r²SCAN predicts that cubic BaSrMgGa (F-43m, no. 216) has an absorption cross section per unit volume of a small sphere in water from 400 to 700 nm of 30 μm²/μm³ and an absorption cross section per unit volume of a small sphere in water from 700 to 1350 nm of 6.6 μm²/μm³.
HSE06 predicts that VTaNbIr (F-43m) has a bulk modulus B of 252 GPa.
r²SCAN predicts that orthorhombic In$_4$AlSb$_3$As$_2$ (Imm2, no. 44) has a minimum optical phonon frequency ω$_{min}$ at the Γ point (imaginary modes negative) of 39.97 cm-1.
r2SCAN+rVV10 gives rhombohedral Ni$_3$TeO$_6$ (nickel orthotellurate) (R3, no. 146) a cohesive energy (E$_c$) of 4.66 eV/atom.
r2SCAN, for the best-conducting or the mean polarisation predicts that tetragonal YNi$_2$B$_2$C (yttrium nickel borocarbide) (I4/mmm, no. 139) (remark: above a zero of ε1 at 2.30 eV that is too damped to count) has a first plasmon energy E$_p$ (best-conducting or mean polarisation) of 15.92 eV.
AM05 predicts that orthorhombic NiAu$_5$ (Cmmm, no. 65) has an enthalpy of formation of 0.07 eV/atom.
r2SCAN+rVV10 predicts that Y4CuTe2Se (P2/m) (remark: metallic, and in good metals electrons carry most of the heat) has a K/G of 1.96, a longitudinal acoustic velocity of 4.36 km/s, a v$_t$ of 2.40 km/s, an average elastic wave velocity v$_m$ of 2.68 km/s, a Debye temperature (Θ$_D$) of 268 K and a theoretical minimum κ$_L$ of 0.58 W/(m·K).
HSE06 predicts that C10H16O4 (P-1) has a calculated bandgap of 7.09 eV.
r²SCAN gives YBi2O4Cl (P4/mmm) (at 300 K) a median v$_g$ of heat-carrying phonons along the direction of lowest κ of 1.3 km/s and a median lifetime of the phonons responsible for heat conduction along the hardest heat-flow direction of 25 ps.
r2SCAN+rVV10 gives C10H12O14Y2 (P-1) an energy above hull (E$_{hull}$) of 83 meV/atom, a cohesive energy of the solid of 5.32 eV/atom and a mass per unit volume of 2.45 g/cm3.
r2SCAN+U predicts that rhombohedral HfV$_2$MoO$_6$ (R3, no. 146) has a K/G of 2.84, a longitudinal acoustic velocity of 6.44 km/s, a v$_t$ of 3.15 km/s, an average elastic wave velocity v$_m$ of 3.54 km/s, a Debye temperature (Θ$_D$) of 468 K and a theoretical minimum κ$_L$ of 1.4 W/(m·K).
r2SCAN+U+rVV10 predicts that C14H26Mo2N3NaO17 (P1) has a bulk modulus B of 20 GPa.
r²SCAN predicts that MnCo3Ge2 (P-3m1) has a saturation magnetization of 1.02 T and a Fermi-level spin polarization of 58 %.
PET-OMAD-S (machine-learned potential) gives tetragonal AuPd$_2$Zn (P4/mmm, no. 123) a minimum optical phonon frequency ω$_{min}$ at the Γ point (imaginary modes negative) of 85.35 cm-1.
r²SCAN predicts that double perovskite Sr$_2$InTaO$_6$ (at 600 K) has a frequency at which the normalised accumulated lattice thermal conductivity reaches 50% of 66 cm-1 and a frequency at which the normalised accumulated lattice thermal conductivity reaches 90% of 329 cm-1.
SOGGA predicts that tetragonal Hf$_3$TiPd$_2$ (P4mm, no. 99) has an electronic density of states near the Fermi level (within about 0.4 eV) of 0.725 states/eV per atom.